{"formula": "orthorhombic InGaS2", "sg": "Pmn2_1, No. 31", "xc": "PBEsol", "static refractive index n(0) averaged over directions": 3.178}